Calculated properties

## monoclinic C12H12O6P2 (space group P21/c)
r2SCAN+rVV10 results
cell volume V: 586.9 Å³
number of formula units Z: 2

## hexagonal InGaO3 (space group P63/mmc)
SevenNet-l3i5 (machine-learned potential) results
conventional cell volume (Z = 2): 119.9 Å³

## orthorhombic molybdenum rhenium tin sulfide Mo2ReSnS8 (space group Amm2)
rVV10 results
unit-cell volume (Z = 4): 953.1 Å³

## orthorhombic Sb2TiAlO6 (space group Pmm2)
DFT-PBE results
cell volume V (Z = 1): 127.0 Å³

## monoclinic Pd8Si2P (space group C2/m)
DFT-r2SCAN results
conventional cell volume (Z = 2): 315.7 Å³

## triclinic Y3In3Se2S4 (space group P1)
PET-OMat-S (machine-learned potential) results
remark: doubtful: the cells may differ in a second way, such as a distortion that only some of them made, so their differences needn't come from the stated change
volume of the unit cell (12 atoms): 333.3 Å³

## Hf6MoPt (space group I4/mmm)
DFT-r2SCAN results
volume of the unit cell: 320.8 Å³
number of atoms in the cell: 16

## Th3P4-type La3S4
r2SCAN+rVV10 results
cell volume V: 662.8 Å³
number of atoms in the cell: 28
volume per atom: 23.67 Å³

## orthorhombic zirconium platinum silicide Zr2Pt3Si4 (space group Cmce)
DFT-PBEsol results
volume of the unit cell: 554.7 Å³
number of atoms in the cell: 36

## orthorhombic Ca-Cu-Ga compound CaCu6Ga6 (space group Immm)
DFT-r2SCAN results
unit cell volume: 373.9 Å³
number of atoms in the cell: 26
volume per atom: 14.38 Å³

## Au4Cu2Pd3Sn3 (space group P3m1)
MACE-MPA-0 (machine-learned potential) results
unit cell volume (Z = 1): 244.6 Å³

## tetragonal Ti-Ta-Mo compound Ti2TaMo2 (space group I4/mmm)
r2SCAN+rVV10 results
volume of the unit cell (Z = 2): 164.1 Å³

## tetragonal TlAlPo2 (space group I4/mcm)
DFT-r2SCAN results
unit cell volume: 543.5 Å³
number of atoms in the cell: 16
volume per atom: 33.97 Å³

## tetragonal Mo-Ru compound Mo2Ru (space group I4/mmm)
DFT-PBEsol results
volume of the conventional unit cell (Z = 2): 89.09 Å³

## orthorhombic MnCrO2(OH)2 (space group Fdd2)
r2SCAN+U results
conventional cell volume: 517.1 Å³
number of atoms in the cell: 64
volume per atom: 8.080 Å³

## orthorhombic scandium iridium silicide Sc3Ir2Si3 (space group Cmcm)
DFT-r2SCAN results
unit cell volume: 534.1 Å³
number of formula units Z: 4

## monoclinic barium indium phosphide Ba3In2P4 (space group C2/c)
DFT-PBEsol results
volume of the unit cell (36 atoms): 1051 Å³

## beta-cristobalite-type GeO2 (space group I-42d)
PBEsol+D3 results
cell volume V: 180.4 Å³
number of formula units Z: 4

## triclinic Li5V3Te7O30 (space group P1)
r2SCAN+U results
unit cell volume (45 atoms): 557.6 Å³
volume per atom: 12.39 Å³

## rhombohedral ScSbSe2 (space group R-3m)
r2SCAN+rVV10 results
cell volume (hexagonal axes, Z = 3): 316.4 Å³

## hexagonal titanium molybdenum selenide TiMoSe4 (space group P-6m2)
BEEF-vdW results
unit cell volume (6 atoms): 139.6 Å³
volume per atom: 23.27 Å³

## tetragonal zinc gallium telluride ZnGa2Te4 (space group P-42m)
DFT (LDA) results
unit cell volume: 200.6 Å³
number of atoms in the cell: 7

## monoclinic molybdenum manganese boride MoMnB8 (space group P2/m)
PET-OMat-S (machine-learned potential) results
cell volume V (Z = 1): 79.02 Å³
volume per atom: 7.902 Å³

## orthorhombic HgZn3Se2Te2 (space group Pmm2)
DFT-PBEsol results
conventional cell volume (8 atoms): 213.0 Å³